According to DFT (r2SCAN), CuZnGaSe3 in I-42d has a net magnetic moment of 0.00 μB per formula unit.
According to DFT (r2SCAN), Au₃In₁₀ in Pm-3m has a net magnetic moment of 0.00 μB per formula unit.
At the DFT (PBEsol) level, PuOI in P4/nmm (remark: other calculations of this phase find no net moment) shows a net magnetic moment of 5.00 μB per formula unit.
At the r2SCAN+U level, AlMoO₄ in Cmmm shows a net magnetic moment of 0.00 μB per formula unit.
At the DFT (r2SCAN) level, GdRu₂ in Fd-3m (remark: not the ground state) shows a net magnetic moment of 0.31 μB per formula unit.
At the DFT (r2SCAN) level, Ta₆V₁₃WS₃₈ in P-3 (remark: the magnetic order is undecided) shows a net magnetic moment of 0.00 μB per formula unit.
According to hybrid DFT (HSE06), NaCoF3 in Pnma (remark: not the ground state) has a net magnetic moment of 3.0 μB per formula unit.
At the DFT (r2SCAN) level, Pd₇Sc₂Nb₁₂Mo₈Se₈S₃₂ in R3m shows a net magnetic moment of 0.00 μB per formula unit.
According to r2SCAN+SOC, KReBr₆ in R-3 (remark: another spin order may be lower) has a net magnetic moment of 1.94 μB per formula unit.
At the SOGGA11 level, Y2Co3Rh in R-3m (remark: not the ground state) shows a net magnetic moment of 3.35 μB per formula unit.
According to PBE+U, Rb3PtVO4 in Cmcm has a net magnetic moment of 0.00 μB per formula unit.
According to DFT (r2SCAN), Sr₂Au₃Hg in Cm has a net magnetic moment of 0.00 μB per formula unit.